Simulation summary

According to r²SCAN, tetragonal YBi$_{2}$O$_{4}$Br [P4/mmm, tetragonal] (600 K) has a median MFP of heat-carrying phonons of 15 nm, a median heat-carrier speed of 2.2 km s⁻¹ and a median τ$_{ph}$ (heat carriers) of 6.8 ps. At the r2SCAN+rVV10 level, MnTa2S6 [C2/m] (at 600 K) shows a median MFP of heat-carrying phonons of 48 nm, a median heat-carrier speed of 2.8 km s⁻¹ and a median τ$_{ph}$ (heat carriers) of 15 ps. According to r2SCAN+rVV10, rhombohedral Sc$_{2}$GeBr$_{2}$ [R-3m, rhombohedral] (600 K) has a median MFP of heat-carrying phonons of 17 nm, a median heat-carrier speed of 2.3 km s⁻¹ and a median τ$_{ph}$ (heat carriers) of 6.6 ps. At the r2SCAN+U level, CoGaCrO4 [P4122] (at 300 K) shows a median MFP of heat-carrying phonons of 200 nm, a median heat-carrier speed of 4.0 km s⁻¹ and a median τ$_{ph}$ (heat carriers) of 38 ps.